First-principles data

With r²SCAN, we obtain for Nb3Co8Pt in P3m1 a mean Nb Bader volume of 13.8 Å³, a mean Co Bader volume of 11.6 Å³ and a mean Pt Bader volume of 18.9 Å³.

With r²SCAN, we obtain for PtRh₅Ta₆ in Immm a CIELAB lightness L* of 81, a CIELAB a* (+ red, − green) of -4, a CIELAB yellow-blue coordinate b* of 1 and a chroma in the CIE L*a*b* colour space of 4.

With HSE06, we obtain for chromium at the aluminum position (Cr_Al) in Al₂₅O₆₂.₅Si₁₂.₅ glass (site-averaged) (remark: this method missed its lab check; a learned potential made the glass; HSE06 spreads holes too much in silica; often inside a band) a vertical charge transition level above the VBM, charge 0 to +1 of 0.03 eV and a 0 → +1 charge transition level below the conduction band bottom, atoms fixed in the relaxed structure of charge state 0 of 5.71 eV.

With r²SCAN, we obtain for Li₄Pu₃S₈Sb in R3̄m a magnitude of the Pu spin magnetic moment with spin-orbit coupling of 4.54 μ_B and a total spin moment (SOC included) of 14.55 μB per formula unit.

With r²SCAN, we obtain for HfN₂U in R3̄m a μ_U of 1.63 μ_B and a μ_N of -0.04 μ_B.

With r²SCAN with HSE06 band edges, we obtain for BaGe on ZnO(10-10) (remark: this method failed its lab check) an E_c − E_F at the interface of -0.43 eV and an E_F − E_v at the interface of 2.93 eV.

With r²SCAN+SOC, we obtain for GeLiPr in P6̄2m (remark: The undoped crystal's own electrons and holes change the coefficient by 10 μV/K or more up to 10²⁰ per cm³ at 300 K, up to 10²⁰ at 600 K and up to 10²¹ at 900 K, and the second set's often at heavier doping and lower temperature too. Those values, of which some even have their sign reversed, hang on the overlap, and on giving electrons and holes the same relaxation time. r2SCAN can close a real gap. In the DFT code and without spin-orbit coupling, HSE06 gives these bands no gap) a Seebeck coefficient α at room temperature without doping of -45 μV/K, a Seebeck coefficient α at 600 K without doping of -39 μV/K and a Seebeck coefficient α at 900 K without doping of -28 μV/K.

Calculations on BaF₂Fe₂O₇P₂ in Pmmn with r²SCAN+U (remark: without LO-TO splitting) yield a highest Γ-point phonon frequency of 1142 cm^-1.